| compound | space group | functional | result |
|---|---|---|---|
| Ge2 Mg1 Ru2 | No. 139 | r²SCAN | volume of the unit cell (10 atoms) 146.7 Å³ |
| Ac3 S7 U1 | No. 63 | r²SCAN+rVV10 | unit cell volume (44 atoms) 1271 Å³ |
| Er1 O3 Sc1 | No. 62 | r²SCAN | conventional cell volume 240.2 Å³; number of atoms in the cell 20 |
| WMoCrN3 | R32 | SevenNet-l3i5 (machine-learned potential) | cell volume V (hexagonal axes) 349.4 Å³; number of atoms in the cell 36 |